{"compound": "RbPb3Cl7", "space_group": "C2/m", "method": "HSE", "calculated band gap [eV]": 4.05}
{"compound": "Sc2S2O6ClF", "space_group": "Pm, no. 6", "method": "HLE17", "calculated band gap [eV]": 3.85}
{"compound": "GaLa4Sb", "space_group": "C2/c, no. 15", "system": "(100) face, 8.2 Å film", "method": "r²SCAN+SOC", "calculated band gap [eV]": 0.00}
{"compound": "Ga2AlAs3", "space_group": "Cmc21", "method": "HSEsol", "calculated band gap [eV]": 1.77}
{"compound": "Pd2Rb3KO4", "space_group": "Cm, no. 8", "method": "r²SCAN", "calculated band gap [eV]": 1.60}
{"compound": "GaNiCuBa", "space_group": "R3m, no. 160", "system": "on the lattice of BaIrNiGa", "method": "r²SCAN", "calculated band gap [eV]": 0.00}
{"compound": "C8H7ClFNO", "space_group": "Cc, no. 9", "method": "HSE", "calculated band gap [eV]": 4.63}
{"compound": "Ga4InNAs4", "space_group": "R3m, no. 160", "method": "GGA-PBEsol", "calculated band gap [eV]": 0.00}